{"formula": "tetragonal Sr5MgIn4", "sg": "P4/mmm", "xc": "r²SCAN+D4", "unit cell volume (10 atoms) [Å³]": 337.0, "volume per atom [Å³]": 33.70}
{"formula": "Sc4In3N7", "sg": "I4mm", "xc": "HSE", "unit cell volume [Å³]": 332.7, "number of atoms in the cell": 28, "volume per atom [Å³]": 11.88}
{"formula": "trigonal ZrSeS", "sg": "P3m1", "xc": "HSE06+D3", "unit cell volume [Å³]": 67.77, "number of atoms in the cell": 3}
{"formula": "tetragonal W2VMo3Cr2", "sg": "I4mm", "xc": "r²SCAN", "volume of the conventional unit cell [Å³]": 230.0, "number of atoms in the cell": 16}